Calculated properties

formula & space group & case & functional & remark & result \\
\hline
monoclinic zirconia & - & defect pair of a fluorine substitutional on oxygen and a nitrogen substitutional on oxygen & hybrid DFT (HSE06) & F_O–N_O(+5) may not be converged & binding energy (positive if they attract) (F_O(+1) + N_O(+4) → F_O–N_O(+5)) -0.54 eV \\
wurtzite AlN & P63mc & Zr on Al's site next to a vacancy of N & DFT (r2SCAN) & - & binding energy (positive if they attract) (Zr_Al(+1) + v_N(+2) → Zr_Al–v_N(+3)) -0.60 eV; binding energy (positive if they attract) (Zr_Al(+1) + v_N(+1) → Zr_Al–v_N(+2)) -0.22 eV; binding energy (positive if they attract) (Zr_Al(+1) + v_N(0) → Zr_Al–v_N(+1)) 1.29 eV; binding energy (positive if they attract) (Zr_Al(0) + v_N(0) → Zr_Al–v_N(0)) 2.67 eV; binding energy (positive if they attract) (Zr_Al(0) + v_N(-1) → Zr_Al–v_N(-1)) 3.26 eV; binding energy (positive if they attract) (Zr_Al(-1) + v_N(-1) → Zr_Al–v_N(-2)) 3.58 eV \\
h-boron nitride & - & defect pair of a carbon substitutional on boron and a carbon substitutional on nitrogen & hybrid DFT (HSE06) & - & binding energy (positive if they attract) (C_B(+1) + C_N(0) → C_B–C_N(+1)) 1.01 eV; binding energy (positive if they attract) (C_B(+1) + C_N(-1) → C_B–C_N(0)) 2.87 eV; binding energy (positive if they attract) (C_B(0) + C_N(-1) → C_B–C_N(-1)) 1.16 eV \\
zinc-blende ZnS & F-43m & Al on Zn's site next to a vacancy of Zn & DFT (r2SCAN) & - & binding energy (positive if they attract) (Al_Zn(+1) + v_Zn(-2) → Al_Zn–v_Zn(-1)) 0.95 eV \\
monoclinic hafnium oxide & P2$_1$/c, monoclinic & defect pair of a magnesium substitutional on hafnium and a magnesium substitutional on hafnium & PBE0 & Mg_Hf–Mg_Hf(-4) may not be converged & binding energy (positive if they attract) (Mg_Hf(-2) + Mg_Hf(-2) → Mg_Hf–Mg_Hf(-4)) -0.71 eV \\
IGZO & P2/m, monoclinic & defect pair of a zinc-on-gallium antisite and an oxygen vacancy defect, an ordered alloy & hybrid DFT (HSE06) & - & binding energy (positive if they attract) (Fermi level at the valence band's top) 0.38 eV; binding energy (positive if they attract) (Fermi level at mid-gap) 1.04 eV; binding energy (positive if they attract) (Fermi level at the conduction band's bottom) 0.23 eV; binding energy (positive if they attract) (between neutral defects) 2.50 eV \\
beta-gallium oxide & C2/m, monoclinic & defect pair of a lithium substitutional on gallium and a sulfur substitutional on oxygen & hybrid DFT (HSE06) & Li_Ga–S_O(+6) may not be converged; S_O(+4) may not be converged; the host may rearrange around S_O(+4) & binding energy (positive if they attract) (Fermi level at the host's own trapped hole's level) 6.09 eV \\
cubic Y2O3 & Ia-3 & Al on Y's site next to interstitial H & DFT (r2SCAN) & - & binding energy (positive if they attract) (Al_Y(+1) + H_i(+1) → Al_Y–H_i(+2)) 0.33 eV; binding energy (positive if they attract) (Al_Y(0) + H_i(+1) → Al_Y–H_i(+1)) 0.57 eV; binding energy (positive if they attract) (Al_Y(0) + H_i(-1) → Al_Y–H_i(-1)) -0.07 eV \\
germanium-I & - & defect pair of indium on a lattice site and phosphorus on a lattice site & hybrid DFT (HSE06) & - & binding energy (positive if they attract) (Fermi level at the valence band's top) 0.70 eV; binding energy (positive if they attract) (Fermi level at mid-gap) 0.70 eV; binding energy (positive if they attract) (Fermi level at the conduction band's bottom) 0.70 eV; binding energy (positive if they attract) (between neutral defects) 1.45 eV \\
diamond cubic Si & Fd-3m & As on Si's site next to As on Si's site & DFT (r2SCAN) & - & binding energy (positive if they attract) (As_Si(+1) + As_Si(+1) → As_Si–As_Si(+2)) -0.70 eV \\
wurtzite GaN & P63mc & C on Ga's site next to Zn on Ga's site & hybrid DFT (HSE06) & - & binding energy (positive if they attract) (Fermi level at the valence band's top) 1.14 eV; binding energy (positive if they attract) (Fermi level at mid-gap) 0.65 eV; binding energy (positive if they attract) (Fermi level at the conduction band's bottom) 0.65 eV; binding energy (positive if they attract) (between neutral defects) 3.51 eV \\
ordered Hf$_{0.5}$Zr$_{0.5}$O$_2$ & Pc, monoclinic & defect pair of an aluminum substitutional on hafnium and a gallium substitutional on hafnium, an ordered alloy & hybrid DFT (HSE06) & some electrons of Al_Hf–Ga_Hf(-4) may be the host's own; Al_Hf–Ga_Hf(-4) may not be converged; some electrons of Ga_Hf(-3) may be the host's own; the host may rearrange around Ga_Hf(-3) & binding energy (positive if they attract) (Al_Hf(-1) + Ga_Hf(-3) → Al_Hf–Ga_Hf(-4)) 0.26 eV \\
α-quartz silica & P3$_2$21, trigonal & defect pair of a zirconium substitutional on silicon and a silicon vacancy defect & PBE0 & Zr_Si–v_Si can rearrange into a lower defect & binding energy (positive if they attract) (Zr_Si(0) + v_Si(0) → Zr_Si–v_Si(0)) 2.51 eV; binding energy (positive if they attract) (Zr_Si(0) + v_Si(-1) → Zr_Si–v_Si(-1)) 4.29 eV \\
hexagonal lanthanum oxide & P$\bar{3}$m1, trigonal & defect pair of a germanium substitutional on lanthanum and a hafnium substitutional on lanthanum & PBE0 & the host may rearrange around Ge_La–Hf_La(0) & binding energy (positive if they attract) (Ge_La(-1) + Hf_La(+1) → Ge_La–Hf_La(0)) 0.53 eV \\
4H-silicon carbide & - & defect pair of an oxygen substitutional on carbon and a silicon vacancy defect & hybrid DFT (HSE06) & v_Si can rearrange into a lower defect & binding energy (positive if they attract) (O_C(+2) + v_Si(-1) → O_C–v_Si(+1)) 3.51 eV; binding energy (positive if they attract) (O_C(+1) + v_Si(-1) → O_C–v_Si(0)) 4.60 eV; binding energy (positive if they attract) (O_C(0) + v_Si(-1) → O_C–v_Si(-1)) 4.96 eV; binding energy (positive if they attract) (O_C(0) + v_Si(-2) → O_C–v_Si(-2)) 5.06 eV \\
wurtzite zinc oxide & - & defect pair of an indium substitutional on zinc and a nitrogen substitutional on oxygen & hybrid DFT (HSE06) & the host may rearrange around N_O(+3) & binding energy (positive if they attract) (Fermi level at the valence band's top) -1.37 eV \\
β-Si3N4 & P63/m & Mg on Si's site next to Mg on Si's site & hybrid DFT (HSE06) & the host may rearrange around Mg_Si–Mg_Si(-1) & binding energy (positive if they attract) (Mg_Si(-1) + Mg_Si(0) → Mg_Si–Mg_Si(-1)) 1.23 eV \\
rhombohedral lanthanum aluminate & R$\bar{3}$c, rhombohedral & defect pair of a silicon substitutional on aluminum and a lanthanum vacancy defect & PBE0 & - & binding energy (positive if they attract) (Si_Al(+1) + v_La(-2) → Si_Al–v_La(-1)) 0.25 eV; binding energy (positive if they attract) (Si_Al(+1) + v_La(-3) → Si_Al–v_La(-2)) 0.34 eV \\
alpha-calcium fluoride & - & defect pair of a lanthanum substitutional on calcium and a fluorine vacancy defect & DFT (r2SCAN) & the host may rearrange around La_Ca(-1) & binding energy (positive if they attract) (La_Ca(-1) + v_F(-1) → La_Ca–v_F(-2)) 0.15 eV \\
cubic diamond (carbon) & - & defect pair of beryllium on a lattice site and germanium on a lattice site & hybrid DFT (HSE06) & - & binding energy (positive if they attract) (Be_C(0) + Ge_C(0) → Be_C–Ge_C(0)) 3.31 eV; binding energy (positive if they attract) (Be_C(-1) + Ge_C(0) → Be_C–Ge_C(-1)) 0.75 eV; binding energy (positive if they attract) (Be_C(-2) + Ge_C(0) → Be_C–Ge_C(-2)) -1.30 eV \\
zinc-blende InP & F-43m & Se on P's site next to Zn on In's site & hybrid DFT (HSE06) & - & binding energy (positive if they attract) (Fermi level at the valence band's top) 0.47 eV; binding energy (positive if they attract) (Fermi level at mid-gap) 0.47 eV; binding energy (positive if they attract) (Fermi level at the conduction band's bottom) 0.47 eV; binding energy (positive if they attract) (between neutral defects) 1.82 eV \\
cubic Sc2O3 & Ia-3 & Si on Sc's site next to a vacancy of Sc & hybrid DFT (HSE06) & the host may rearrange around Si_Sc–v_Sc(+1) & binding energy (positive if they attract) (Si_Sc(+1) + v_Sc(0) → Si_Sc–v_Sc(+1)) 1.10 eV \\
tetragonal germanium dioxide & - & defect pair of an arsenic substitutional on germanium and a fluorine substitutional on oxygen & PBE0 & - & binding energy (positive if they attract) (As_Ge(+1) + F_O(+1) → As_Ge–F_O(+2)) -0.55 eV; binding energy (positive if they attract) (As_Ge(-1) + F_O(+1) → As_Ge–F_O(0)) 1.26 eV \\
zinc-blende ZnSe & - & defect pair of an aluminum substitutional on zinc and a lithium substitutional on zinc & DFT (r2SCAN) & - & binding energy (positive if they attract) (Al_Zn(+1) + Li_Zn(-1) → Al_Zn–Li_Zn(0)) 0.41 eV \\
zinc-blende GaP & F-43m & Cd on Ga's site next to Cd on Ga's site & hybrid DFT (HSE06) & - & binding energy (positive if they attract) (Fermi level at the valence band's top) 0.21 eV; binding energy (positive if they attract) (Fermi level at mid-gap) -0.38 eV; binding energy (positive if they attract) (Fermi level at the conduction band's bottom) -0.38 eV; binding energy (positive if they attract) (between neutral defects) 0.21 eV \\
rutile TiO2 & P42/mnm & Al on Ti's site next to Nb on Ti's site & hybrid DFT (HSE06) & sensitive to the host's soft mode & binding energy (positive if they attract) (Al_Ti(+1) + Nb_Ti(+1) → Al_Ti–Nb_Ti(+2)) 0.05 eV; binding energy (positive if they attract) (Al_Ti(0) + Nb_Ti(+1) → Al_Ti–Nb_Ti(+1)) 0.06 eV; binding energy (positive if they attract) (Al_Ti(-1) + Nb_Ti(+1) → Al_Ti–Nb_Ti(0)) 0.02 eV; binding energy (positive if they attract) (Al_Ti(-1) + Nb_Ti(0) → Al_Ti–Nb_Ti(-1)) 0.11 eV \\
zinc-blende gallium arsenide & F$\bar{4}$3m, cubic & defect pair of an indium substitutional on gallium and a silicon substitutional on arsenic & hybrid DFT (HSE06) & - & binding energy (positive if they attract) (Fermi level at mid-gap) -0.08 eV; binding energy (positive if they attract) (Fermi level at the conduction band's bottom) -0.08 eV \\
θ-Al2O3 & C2/m & N on O's site next to a vacancy of Al & hybrid DFT (HSE06) & N_O–v_Al can rearrange into a lower defect & binding energy (positive if they attract) (N_O(+1) + v_Al(0) → N_O–v_Al(+1)) 4.46 eV; binding energy (positive if they attract) (N_O(+1) + v_Al(-1) → N_O–v_Al(0)) 3.18 eV; binding energy (positive if they attract) (N_O(0) + v_Al(-2) → N_O–v_Al(-2)) 1.04 eV \\
bixbyite indium oxide & Ia$\bar{3}$, cubic & defect pair of a zirconium substitutional on indium and an indium vacancy defect & hybrid DFT (HSE06) & Zr_In–v_In(+2) can rearrange into a lower defect; the host may rearrange around Zr_In–v_In(+2); the host may rearrange around v_In(+1) & binding energy (positive if they attract) (Zr_In(+1) + v_In(+1) → Zr_In–v_In(+2)) 0.23 eV \\
hafnon (hafnium silicate) & - & hafnium–oxygen divacancy & hybrid DFT (HSE06) & the host may rearrange around v_Hf–v_O(+3); v_Hf–v_O(+3) may not be converged; the host may rearrange around v_Hf(+2) & binding energy (positive if they attract) (Fermi level at the valence band's top) 0.66 eV \\
2H-molybdenum disulfide & - & defect pair of a fluorine substitutional on sulfur and a selenium substitutional on sulfur & DFT (r2SCAN) & - & binding energy (positive if they attract) (F_S(+1) + Se_S(0) → F_S–Se_S(+1)) 0.01 eV \\
zinc-blende Si$_{0.5}$Ge$_{0.5}$ & - & silicon divacancy, an ordered alloy & hybrid DFT (HSE06) & v_Si–v_Si(0) can rearrange into a lower defect; v_Si–v_Si can rearrange into a lower defect & binding energy (positive if they attract) (Fermi level at mid-gap) 0.52 eV; binding energy (positive if they attract) (between neutral defects) 0.87 eV \\